tetragonal As2 Mg2 Pd5 (P4/mmm) by r²SCAN => absorption of a small sphere in water (400 to 700 nm) 21 μm²/μm³, absorption of a small sphere in water (700 to 1350 nm) 4.0 μm²/μm³
tetragonal Al2 Fe1 Ru1 (P4/mmm) by r²SCAN => formation energy -0.47 eV per atom
orthorhombic Cu1 Ge3 La2 (Pmm2) by r²SCAN => states at the Fermi level 0.46 per eV per atom
Ga2Se2S (Cc) by r²SCAN => gap slope with pressure 66.0 meV/GPa, calculated gap slope with log volume -2.17 eV, calculated least direct gap slope with log volume -2.17 eV, hydrostatic bulk modulus 33.0 GPa
tetragonal Be1 Cu2 Se4 Si1 (I$\bar{4}$2m), Al$_{\mathrm{Be}}$ by HSE => transition level above valence band (+1/0) 1.65 eV, transition level below conduction band (+1/0) 0.05 eV
amorphous Ta73Hf19Nb8 oxide by r2SCAN+rVV10 (remark: a learned potential made the glass) => density 7.55 g/cm³
rhombohedral B2 Ca2 Mg1 O6 (R$\bar{3}$m) by r2SCAN + spin-orbit coupling => valence spin splitting 0.00 meV, valence spin splitting coefficient α 0.00 eV Å, conduction spin splitting 0.00 meV, conduction spin splitting coefficient α 0.00 eV Å
monoclinic Al1 Ca3 N3 (P2$_1$/c), Fe$_{\mathrm{Al}}$ by r2SCAN with HSE06 band edges (remark: further charges may be stable) => emission width at 300 K (electron capture at charge +1) 0.57 eV
cubic Ga4 La1 Mn3 O12 (Im$\bar{3}$) by r2SCAN+U => distance to the next valence band of its spin 0.00 eV
rhombohedral Cu2 La3 Pt7 (R$\bar{3}$m) by r²SCAN => unscreened plasma energy of free electrons 2.87 eV, least unscreened plasma energy over polarisations 2.74 eV, lowest plasmon 12.57 eV, plasmonic quality −ε1/ε2 at 633 nm 0.08, sunlight absorbed by an opaque piece 40 %, daylight through a 10 nm film 21 %
orthorhombic Ag4 La2 Mg3 (Cmce) by r²SCAN => plasma frequency 2.71 eV, rms Fermi velocity 3.01 ×10⁵ m/s, resistivity times mean free path 22.2 ×10⁻¹⁶ Ω m², lowest plasma frequency 2.46 eV, highest plasma frequency 2.89 eV, resistivity times mean free path along best axis 19.8 ×10⁻¹⁶ Ω m²
trigonal F3 Fr1 K2 (P$\bar{3}$m1) by r2SCAN + spin-orbit coupling => valence spin splitting 0.00 meV, valence spin splitting coefficient α 0.00 eV Å, conduction spin splitting 0.00 meV, conduction spin splitting coefficient α 0.00 eV Å
monoclinic Hf5 N6 Y1 (C2/m) by r²SCAN => colour CIELAB (L*) 97, colour CIELAB (a*) -3, colour CIELAB (b*) 10, colour CIELAB (C*) 10
P63/mmc TaS2(0001) on Fm-3m CrN(100) by r2SCAN+rVV10 => shortest distance across 2.44 Å, interface dipole 2.07 eV
triclinic C$_{18}$H$_4$CuF$_{10}$N$_2$O$_4$ (P$\bar{1}$) by r2SCAN+rVV10 => exfoliation energy 10.3 meV/Å², exfoliation energy 8 meV/atom, layer ionisation energy 6.58 eV, layer electron affinity 4.80 eV
tetragonal Ru5 Ta1 V4 (P4/mmm) by r²SCAN => reflectance (450 nm) 64 %, reflectance (550 nm) 60 %, reflectance (633 nm) 60 %, reflectance (650 nm) 61 %
hexagonal As1 C2 In1 V4 (P$\bar{6}$m2) by r²SCAN => bulk modulus 160 GPa
HfW2O8 (P213) by r²SCAN => rms displacement along one axis at 298 K (Hf) 0.080 Å, rms displacement along one axis at 298 K (W) 0.089 Å, rms displacement along one axis at 298 K (O) 0.143 Å
tetragonal In1 Mn2 Ti1 (P4/mmm), in the TiMn$_2$Al lattice by PBEsol+DMFT => largest lasting moment of a d shell in the paramagnet 1.267 μB, largest instantaneous moment of a d shell 2.256 μB, mass enhancement of the quasiparticles 2.686
non-crystalline (ZnO)$_{0.51}$(GeO$_2$)$_{0.3}$(WO$_3$)$_{0.19}$ by r2SCAN+rVV10 (remark: a learned potential made the glass) => electronic dielectric constant 3.61, static dielectric constant 11.5
orthorhombic In6 Pd5 Rh1 (Cmmm) by r²SCAN => electrons per atom (filled shells, In 5p) 2.1, band centre from the Fermi level (filled shells, In 5p) -3.95 eV
trigonal Ag2 Br9 Cs3 Pu1 (P$\bar{3}$m1) by r2SCAN+rVV10 => nearest neighbours (Ag–Br) 2.69 Å, nearest neighbours (Pu–Br) 2.78 Å, nearest neighbours (Cs–Br) 3.73 Å
monoclinic In3 Sb1 Te6 (P2$_1$/m) by r2SCAN+rVV10 => shear modulus 11.0 GPa, Young's modulus 28.7 GPa, Poisson ratio 0.31, density 6.28 g/cm³, hydrostatic bulk modulus 22.2 GPa, universal anisotropy index 4.3
orthorhombic Be1 Cd1 Se2 (Pmc2$_1$) by r²SCAN (remark: signs depend on the cell's orientation) => ions' part of the Pockels coefficient (r33) -0.20 pm/V, ions' part of the Pockels coefficient (r23) 0.49 pm/V, ions' part of the Pockels coefficient (r42) 0.07 pm/V, ions' part of the Pockels coefficient (r51) 0.45 pm/V, ions' part of the Pockels coefficient (r13) -0.11 pm/V
orthorhombic In1 N3 Sn1 Zn1 (C222) by r2SCAN+rVV10 => net magnetic moment 0.00 μB per atom
LaSbS2Br2 (P21/c), Eu on La's site, site 4e at 0.38 0.62 0.26, in the growth that favours it most by r2SCAN+rVV10 with HSE06 band edges => formation energy with Fermi level in mid gap 0.10 eV
monoclinic MgB$_2$O$_4$ (magnesium metaborate) (C2/c), temperature: 300 by Boltzmann equation in PET-MAD, on a structure that the potential relaxed and DFT didn't => mean lattice thermal conductivity at 300 K by the Boltzmann equation in a learned potential 18.02 W/(m K), lattice thermal conductivity in its best direction at 300 K by the Boltzmann equation in a learned potential 26.49 W/(m K), lattice thermal conductivity in its worst direction at 300 K by the Boltzmann equation in a learned potential 10.79 W/(m K), ratio of the best direction's lattice thermal conductivity to the worst's at 300 K by the Boltzmann equation in a learned potential 2.45, mean lattice thermal conductivity with one isotope of each element at 300 K by the Boltzmann equation in a learned potential 18.50 W/(m K), mean width of the phonons, as a share of their frequency, at 300 K by the Boltzmann equation in a learned potential 1.00 %
K3DySb2O6 (P-3m1) by a model fitted to full electron-phonon transport (PBEsol, on bands fitted to HSE06's) => best power factor with electrons, as a mean over directions, by a model fitted to full matrix elements 3.1 μW/(cm K²)
triclinic C$_{10}$H$_{16}$O$_4$S$_2$ (P$\bar{1}$) by r2SCAN+rVV10 => field gradient Vzz (S) -27.4 ×10²¹ V/m², field gradient's asymmetry (S) 0.63, quadrupole coupling size (S) 46.0 MHz, highest NQR line (S) 24.5 MHz
Rb2NaInCl6 (Fm-3m) by r2SCAN+rVV10 => energy above hull 7 meV/atom, cohesive energy 3.32 eV/atom, density 3.13 g/cm³
orthorhombic Mg3 Mn1 O4 (Cmmm) by r2SCAN+U => bulk modulus 165 GPa
orthorhombic Al3 Cs1 O20 P6 (Aea2) by r²SCAN => energy above hull 4 meV/atom, cohesive energy 5.63 eV/atom, density 2.92 g/cm³